First-principles data

With PBEsol, we obtain for tetragonal CaAgCuSi2 (#119) (at 1.5 GPa) (remark: without LO-TO splitting) a highest-frequency Γ mode without LO–TO splitting of 451 cm⁻¹.

With r2SCAN, we obtain for TaPd2Au6 (C2/m) a partial DOS of Ta 5d states at E_F per eV and Ta atom of 1.70, a partial DOS of Pd 4d states at E_F per eV and Pd atom of 0.45 and a partial DOS of Au 5d states at E_F per eV and Au atom of 0.15.

Calculations on rhombohedral ordered Rb0.5Na0.5At (#166) with r2SCAN+rVV10 yield a heat of formation of -1.4 eV/atom.

With HSE06, we obtain for rhombohedral Tl4Sm3ErS8 (#166) (remark: 4f levels left out) a calculated energy band gap of 2.1 eV.